Be$_{3}$ZnTe$_{4}$ (space group I$\bar{4}$2m), temperature: 300, mass of: Zn, mass: 9.0 | Boltzmann equation in the hybrid HSE06, with Zn's mass set to 9 | average κ$_{L}$ at 300 K (HSE06 BTE, one element's mass modified): 41.34 W/m-K | maximum directional κ$_{lat}$ at T = 300 K from the phonon BTE with HSE06 force constants and an artificial mass for one element: 42.32 W/m-K | phonon thermal conductivity κ$_{ph}$ in the lowest-κ direction at 300 K, from the Boltzmann equation with the HSE06 hybrid functional and a modified mass for one element: 39.37 W/m-K | κ$_{ph}$ along the most conductive direction divided by κ$_{ph}$ along the least conductive at 300 K (Peierls–Boltzmann equation, HSE06, one element's mass artificially changed): 1.07 | HSE06-BTE mean phonon thermal conductivity κ$_{ph}$ at 300 K with no isotope disorder and the mass of one element substituted: 60.10 W/m-K | mean frequency-normalised phonon broadening at 300 K from HSE06 Boltzmann transport with one element's atomic mass artificially changed: 0.34 %